We ran HSE06 + SOC on Cd0.375Mg0.625S0.4375Se0.5625/Cd0.9375Zn0.0625S, (001) orientation, at the in-plane lattice constant of GaAs and found that its CBM of the second layer relative to the first layer is -0.674 eV, its computed band gap E_g of the first layer is 2.704 eV and its computed band gap E_g of the second layer is 2.099 eV.